Q: What does HSE06+SOC give for TlAlSe₂ (No. 140)?
A: The undoped Seebeck coefficient (600 K) is -185 μV/K and the undoped Seebeck coefficient (900 K) is -144 μV/K.

Task: estimate the r2SCAN with HSE06 band edges result for S on As's site in Ti2Rh2SbAs (Pm) (site 1b at 0.12 0.5 0.87, in the growth that favours it most).
Answer: formation energy with Fermi level at valence band top (charge +1) 0.76 eV and formation energy with Fermi level at valence band top (charge 0) 2.24 eV

Q: What does PET-OMat-S (machine-learned potential) give for Zr4S5Te3 (P3m1) (remark: doubtful: it includes the strain energy of another functional's geometry)?
A: The formation energy is -1.28 eV per atom.

Task: estimate the r2SCAN+U result for LiCrF₄ (No. 109).
Answer: volume 10.4 Å³ per atom

Q: What does r²SCAN give for ScCu₂Zn₉ (No. 141)?
A: The width of hyperbolic range is 0.00 eV and the mean interband ε2 from 800 to 2500 nm is 51.

Task: estimate the r2SCAN+rVV10 shifted to the HSE06 gap result for RbCu₂RhCl₈ (No. 147).
Answer: refractive index at 589 nm (across c) 2.01 and refractive index at 589 nm (along c) 2.27

Task: estimate the r²SCAN result for Ba₂AgIn₃Al₄ (No. 115).
Answer: resistivity times mean free path along worst axis 48.0 ×10⁻¹⁶ Ω m²

Task: estimate the HSE06+D3 result for Ge₂Te₃ (No. 12) (temperature: 300).
Answer: lattice thermal conductivity along c at 300 K by the Boltzmann equation in HSE06 0.56 W/(m K)